crystal	space group	method	result
monoclinic Br7MoTl3	Cm	HSE06 hybrid DFT	calculated least direct gap 0.25 eV
monoclinic Hf2Ti3Zr2	C2/m	r2SCAN meta-GGA	permittivity at 633 nm (ε1) -4.6; permittivity at 633 nm (ε2) 25
Bi3AsO6	C2/c	r2SCAN meta-GGA	volume 16.6 Å³ per atom
cubic F12In2Li3Na3	Ia-3d	r2SCAN meta-GGA	field gradient Vzz (Na) -0.37 ×10²¹ V/m²; field gradient's asymmetry (Na) 0.65; quadrupole coupling size (Na) 0.920 MHz; highest NQR line (Na) 0.491 MHz; field gradient Vzz (Li) -0.06 ×10²¹ V/m²; field gradient's asymmetry (Li) 0.00